Calculated properties

According to r²SCAN, monoclinic Rh8Ir2Pt (space group C2/m) has an energy above the ground-state hull of 1 meV/atom, a cohesive energy of the solid of 5.79 eV per atom, a DOS at the Fermi level of 1.16 per eV per atom, an unrenormalised electronic heat capacity coefficient of 30.0 mJ/(mol K²), a theoretical density of 15.19 g cm⁻³ and an energy of formation including the spin-orbit interaction of -0.034 eV per atom. According to r²SCAN, tetragonal HfTa2Fe3 (space group P4/mmm) has an energy above the ground-state hull of 85 meV/atom, a cohesive energy of the solid of 6.12 eV per atom, a DOS at the Fermi level of 0.56 per eV per atom, an unrenormalised electronic heat capacity coefficient of 7.86 mJ/(mol K²), a theoretical density of 13.24 g cm⁻³ and an energy of formation including the spin-orbit interaction of -0.089 eV per atom. According to r²SCAN, trigonal Pd31Si12 (space group P321) has an energy above the ground-state hull of 51 meV/atom, a cohesive energy of the solid of 4.84 eV per atom, a DOS at the Fermi level of 0.40 per eV per atom, an unrenormalised electronic heat capacity coefficient of 40.9 mJ/(mol K²) and a theoretical density of 9.87 g cm⁻³. At the GGA-PBEsol level, monoclinic ordered Sn0.25Si0.75 (space group P2/m) shows a lowest q = 0 optical phonon frequency ν_opt (minus sign if imaginary) of 43.10 cm-1, a direction-averaged CLTE at 300 K of 3.827 ×10⁻⁶ K⁻¹, a Grüneisen parameter at 300 K of 0.555, a constant-pressure heat capacity (Cp) at 300 K of 21.43 J/(mol K) and a S_298.15 of 25.35 J/(mol K). According to PBEsol+DMFT, Ru3PtGeSi3 (space group P4mm) has a Sommerfeld parameter γ of 8.088 mJ/(mol K²). According to PET-OMAD-S (machine-learned potential), InGaV2O8 (space group C2/m) has a direction-averaged CLTE at 300 K of 4.130 ×10⁻⁶ K⁻¹, a Grüneisen parameter at 300 K of 0.436, a constant-pressure heat capacity (Cp) at 300 K of 221.5 J/(mol K) and a S_298.15 of 224.3 J/(mol K). According to r²SCAN, tetragonal VS2 (space group I-4m2) has an energy above the ground-state hull of 63 meV/atom, a cohesive energy of the solid of 4.51 eV per atom, a DOS at the Fermi level of 0.37 per eV per atom, an unrenormalised electronic heat capacity coefficient of 2.64 mJ/(mol K²) and a theoretical density of 3.49 g cm⁻³. According to r²SCAN+rVV10, monoclinic CuGeS3 (space group P21/m) has an energy above the ground-state hull of 99 meV/atom, a cohesive energy of the solid of 3.77 eV per atom, a DOS at the Fermi level of 0.27 per eV per atom, an unrenormalised electronic heat capacity coefficient of 3.15 mJ/(mol K²) and a theoretical density of 3.76 g cm⁻³. At the PBEsol+DMFT level, tetragonal ordered VNiGe0.5Si0.5 (space group P4mm) shows a Sommerfeld parameter γ of 9.972 mJ/(mol K²). At the r²SCAN level, orthorhombic SrMgGaAl2 (space group Imm2) shows an energy above the ground-state hull of 0.0 meV/atom, a cohesive energy of the solid of 3.04 eV per atom, a DOS at the Fermi level of 0.24 per eV per atom, an unrenormalised electronic heat capacity coefficient of 2.90 mJ/(mol K²) and a theoretical density of 3.43 g cm⁻³. According to PBEsol+DMFT, Y2RhGa3 (space group P63/mmc) has a Sommerfeld parameter γ of 11.490 mJ/(mol K²). At the r²SCAN level, orthorhombic Mg4InSn3 (space group Pmmm) shows an energy above the ground-state hull of 100 meV/atom, a cohesive energy of the solid of 2.47 eV per atom, a DOS at the Fermi level of 0.37 per eV per atom, an unrenormalised electronic heat capacity coefficient of 7.04 mJ/(mol K²), a theoretical density of 5.07 g cm⁻³ and an energy of formation including the spin-orbit interaction of -0.095 eV per atom. At the r²SCAN level, Li3PaZr2Se6 (space group C2/m) shows an energy above the ground-state hull of 37 meV/atom, a cohesive energy of the solid of 4.66 eV per atom, a DOS at the Fermi level of 0.23 per eV per atom, an unrenormalised electronic heat capacity coefficient of 6.4 mJ/(mol K²), a theoretical density of 5.87 g cm⁻³ and an energy of formation including the spin-orbit interaction of -1.525 eV per atom. At the r²SCAN+rVV10 level, La3Mg2Sb6 (space group C2/m) shows an energy above the ground-state hull of 0.0 meV/atom, a cohesive energy of the solid of 4.02 eV per atom, a DOS at the Fermi level of 0.13 per eV per atom, an unrenormalised electronic heat capacity coefficient of 3.3 mJ/(mol K²), a theoretical density of 6.07 g cm⁻³ and an energy of formation including the spin-orbit interaction of -1.014 eV per atom. At the r²SCAN level, cubic CaPd3O4 (space group Pm-3n) shows an energy above the ground-state hull of 0.0 meV/atom, a cohesive energy of the solid of 4.57 eV per atom, a DOS at the Fermi level of 0.13 per eV per atom, an unrenormalised electronic heat capacity coefficient of 2.40 mJ/(mol K²) and a theoretical density of 7.35 g cm⁻³. According to r²SCAN, orthorhombic ScOsGe2 (space group Pbam) has an energy above the ground-state hull of 0.0 meV/atom, a cohesive energy of the solid of 5.53 eV per atom, a DOS at the Fermi level of 0.36 per eV per atom, an unrenormalised electronic heat capacity coefficient of 3.40 mJ/(mol K²), a theoretical density of 9.63 g cm⁻³ and an energy of formation including the spin-orbit interaction of -0.547 eV per atom. At the r²SCAN level, tetragonal EuZnSbF (space group P4/nmm) shows a phonon contribution to the entropy (T = 50 K) of 24.8 J/(mol K), a phonon contribution to the entropy (T = 100 K) of 64.4 J/(mol K), a phonon contribution to the entropy (T = 200 K) of 121.6 J/(mol K), a phonon contribution to the entropy (T = 298 K) of 159.2 J/(mol K), a phonon contribution to the entropy (T = 600 K) of 227.2 J/(mol K) and a phonon contribution to the entropy (T = 1000 K) of 278.0 J/(mol K). According to r²SCAN, CsCl-type YbCd has an isobaric heat capacity at 300 K of 52.4 J/(mol K), a heat capacity per unit mass at 300 K of 0.183 J/(g K) and an electronic contribution to the heat capacity of 2.0 J/(mol K). According to r²SCAN, Au3In with copper occupying 4 out of 18 gold sites and antimony occupying 1 out of 6 indium sites has a reaction volume change ΔV/V_0 (elements → compound) of -6.00 %, a heat of formation of -0.0905 eV/atom and a ΔE vs. competing phases of 0.047 eV/atom. According to r²SCAN, SrCaMgIn (space group F-43m) has an energy above the ground-state hull of 30 meV/atom, a cohesive energy of the solid of 2.34 eV per atom, a DOS at the Fermi level of 0.54 per eV per atom, an unrenormalised electronic heat capacity coefficient of 5.04 mJ/(mol K²) and a theoretical density of 3.49 g cm⁻³. According to r²SCAN, tetragonal Sc3ZrZn2 (space group P4/mmm) has an energy above the ground-state hull of 31 meV/atom, a cohesive energy of the solid of 3.71 eV per atom, a DOS at the Fermi level of 0.95 per eV per atom, an unrenormalised electronic heat capacity coefficient of 13.38 mJ/(mol K²) and a theoretical density of 4.85 g cm⁻³. At the r²SCAN level, tetragonal YPd2Au (space group P4/mmm) shows an energy above the ground-state hull of 10 meV/atom, a cohesive energy of the solid of 4.80 eV per atom, a DOS at the Fermi level of 0.18 per eV per atom, an unrenormalised electronic heat capacity coefficient of 1.68 mJ/(mol K²), a theoretical density of 11.63 g cm⁻³ and an energy of formation including the spin-orbit interaction of -0.874 eV per atom. At the r²SCAN level, trigonal SrMgPd2Ga2 (space group P-3m1) shows an energy above the ground-state hull of 6 meV/atom, a cohesive energy of the solid of 3.60 eV per atom, a DOS at the Fermi level of 0.47 per eV per atom, an unrenormalised electronic heat capacity coefficient of 6.60 mJ/(mol K²) and a theoretical density of 6.28 g cm⁻³. According to r²SCAN, orthorhombic Sc3InS (space group Pnma) has an energy above the ground-state hull of 7 meV/atom, a cohesive energy of the solid of 4.62 eV per atom, a DOS at the Fermi level of 0.62 per eV per atom, an unrenormalised electronic heat capacity coefficient of 7.30 mJ/(mol K²) and a theoretical density of 4.40 g cm⁻³.